First-principles data

[DFT-HSE06] YScO₃ (yttrium scandate) (Ibca), O-site vacancy (VO), at (0.12, 0.11, 0.16), Wyckoff 16f (remark: further charges may be stable): 300 K emission peak width (FWHM) for capture of a VBM hole by the +1 charge state = 0.65 eV
[r²SCAN+rVV10] K₃Li₃MgI₈ (R-3m): first-neighbor distance r(Mg–I) = 2.97 angstrom, first-neighbor distance r(Li–I) = 3.03 angstrom, first-neighbor distance r(K–I) = 3.43 angstrom
[DFT-r2SCAN] Zr₃Ru₂Au (P4/mmm): L* (CIELAB colour) = 76, CIELAB a* (+ red, − green) = 3, b* (CIELAB color) = 6, chroma C* = 6
[DFT-r2SCAN] Sr₂ZnO₃ (C2/c), 300 K: a-axis lattice thermal conductivity of a single 100 nm grain = 1.4 W/(m·K), intragranular κ_lat along the b axis (grain size 100 nm) = 1.8 W/(m·K), lattice thermal conductivity κL of an individual 100 nm crystallite along the c axis = 1.9 W/(m·K)
[MACE-MPA-0 (machine-learned potential)] Ti₂TaNbRu₄ (P4/mmm): lowest Γ-point phonon frequency excluding acoustic modes (imaginary reported as negative) = 101.5 cm⁻¹
[DFT-r2SCAN] W₃In/a-Al₂O₃ gate stack (remark: a learned potential made the glass): Φm of the separated electrode = 4.320 eV, unrelaxed work of adhesion = 0.858 J/m2
[r²SCAN+rVV10] Cu₆Sn₅(100) on top of SnSe(111) (Cmcm) (remark: this method failed a lab check: work of separation): work of separation = 0.83 J/m2
[DFT-HSE06] Sc₂(SeO₃)₃ (scandium selenite) (P6₃/m), O-site vacancy (VO), 12i Wyckoff site with reduced coordinates (0.17, 0.75, 0.58) (remark: further charges may be stable): E(2+/+) - E_VBM = 1.68 eV, E_CBM - E(2+/+) = 4.03 eV, E(+/0) - E_VBM = 2.38 eV, E_CBM - E(+/0) = 3.34 eV
[DFT-r2SCAN] NaYBi2O6 (R3), on the lattice of NaScBi2O6: average distance from each atom to its closest neighbor = 2.144 angstrom, Y-site bond length averaged over the 6 nearest neighbours = 2.251 angstrom
[r²SCAN+U+rVV10] MnInBrCl₂ (P2₁/m): first-neighbor distance r(Mn–Cl) = 2.37 angstrom, first-neighbor distance r(Mn–Br) = 2.49 angstrom, first-neighbor distance r(In–Cl) = 2.90 angstrom
[r²SCAN+U] Gd₂FeSbO₇ (Imma): energy separation to the next valence band of the same spin = 0.49 eV
[DFT-r2SCAN] La₂Rh₄ZnGa₃ (P-4m2): average partial charge on lanthanum by Bader partitioning = 1.62 e, average partial charge on rhodium by Bader partitioning = -0.99 e, average partial charge on zinc by Bader partitioning = 0.17 e, average partial charge on gallium by Bader partitioning = 0.18 e
[DFT-r2SCAN] K₂LiBP₂O₈ (P2₁/c): mean atomic volume = 12.9 A^3/atom
[DFT-r2SCAN] VNiRhPt (I-4m2): ρλ product along the least favorable axis = 11.5 ×10⁻¹⁶ Ω m²
[r²SCAN+rVV10 with HSE06 band edges] BeO(10-10)/FeAs₂(101) heterointerface, lattice match 2: valence band offset of BeO with respect to FeAs₂ = -3.48 eV, conduction band offset of BeO with respect to FeAs₂ = 4.79 eV
[DFT-r2SCAN] CaAu2F8 (P4/mcc): first-neighbor distance r(Au–F) = 1.93 angstrom, first-neighbor distance r(Ca–F) = 2.35 angstrom
[DFT-r2SCAN] Ag₂ZnAuF₆ (P-1): silver 4d occupation number per atom = 9.9, occupied Ag 4d band centre relative to the VBM = -1.40 eV, zinc 3d occupation number per atom = 9.9, occupied Zn 3d band centre relative to the VBM = -4.24 eV, gold 5d occupation number per atom = 9.1, occupied Au 5d band centre relative to the VBM = -3.14 eV
[DFT-PBEsol] K₄Pt₂Te₃Se (Cm), (100) biaxial strain, ε = +0.8%: direction-averaged hole mass mh (harmonic mean) = 1.437 m0, energy difference ΔE with respect to the unstrained lattice = 0.734 meV/atom, ⟨σ∥⟩ (tension positive) = 0.497 GPa
[DFT-r2SCAN] LaAlTeO₆ (P-31c), 300 K: κph ∥ a = 8.5 W/(m·K), κL along b = 8.5 W/(m·K), lattice thermal conductivity κl in the c direction = 6.2 W/(m·K)
[PET-OMAD-S (machine-learned potential)] dreyerite (bismuth vanadate), (001) biaxial strain, ε = +0.75%: lowest Γ-point phonon frequency excluding acoustic modes (imaginary reported as negative) = 71.46 cm⁻¹
[r²SCAN+U+rVV10] Tl₂NiAs₂O₆ (P-1): absolute value of the spin moment μS at the Ni site (SOC included) = 1.65 μB
[DFT-r2SCAN] TmPtSb (F-43m), at 300 K: third- to second-order force ratio F3/F2 in percent at classical thermal displacements = 16, four-phonon percentage of the total scattering rate of heat-carrying phonons = 9, percent of lattice heat conduction due to interband phonon tunneling = 1
[DFT-r2SCAN] SrCa₂Zn₂ (Cmmm): lowest Γ-point phonon frequency excluding acoustic modes (imaginary reported as negative) = 70.26 cm⁻¹
[DFT-r2SCAN] Ca₃LaAu₄ (Im-3m): first-neighbor distance r(Ca–Au) = 3.16 angstrom, first-neighbor distance r(La–Au) = 3.16 angstrom